Computed values

Crystal  Space group  Case  Theory  Result
PtAu2F8  P-1  -  r2SCAN+rVV10 shifted to the HSE06 gap  589 nm refractive index along an indicatrix axis inclined at 39° to b 0.95; refractive index at 589 nm for light polarized at 28° to a 2.32; refractive index at 589 nm at 57° to the c axis 2.55
AuAl2TiS5  Pmmm  -  r2SCAN+rVV10  ρ 4.06 g cm⁻³; energy relative to the most stable decomposition products 170 meV per atom; cohesive energy per atom 4.55 eV per atom; density of states at the Fermi level 0.14 per eV per atom
Ba4PtO6  R-3c  (01-12) surface  DFT-r2SCAN  γ_surf 0.90 J m-2
SrMgPtAg  R3m  -  DFT-r2SCAN  unscreened Drude ħω_p 4.67 eV; lowest principal unscreened plasma frequency 3.63 eV; lowest volume plasmon energy Ep 6.73 eV; LSPR quality factor −ε′/ε″ (λ = 633 nm) 0.88; percentage of solar radiation absorbed by an opaque slab 37 %; T_vis of a 10 nm film 46 %
Pd6Pt2Sn  C2/m  -  DFT-r2SCAN  incompressibility 194 GPa
Zr2Ni9Al  P4/mmm  -  DFT-r2SCAN  ε′(633 nm) -5.4; Im(ε) at 633 nm 36
Sr5Ba  P4/mmm  -  WC  DOS within ~0.2 eV of EF 1.173 states/eV per atom
Dy2CdS4  Fd-3m  -  r2SCAN+rVV10  valence-band separation Ev1 − Ev2 0.00 eV
Pt7Sn3 (100)  C2/m  22.8 Å slab  r2SCAN+SOC  γ_surf 0.94 J m-2
eulytite-type Bi4Ge3O12  -  -  DFT-r2SCAN  bulk/shear modulus ratio 1.27; longitudinal acoustic velocity 4.08 km/s; S-wave velocity VS 2.53 km/s; mean sound velocity vm 2.79 km/s; θ_Debye 334 K; minimum lattice thermal conductivity 0.82 W m⁻¹ K⁻¹
Zr6AlTe2  P-62m  -  DFT-r2SCAN  average Zr Bader charge 0.83 e; average Al Bader charge -1.54 e; average Te Bader charge -1.72 e
La2Ru5Ga9  I4/mmm  -  DFT-r2SCAN  a-axis plasma energy 2.4 eV; c-axis plasma frequency 2.0 eV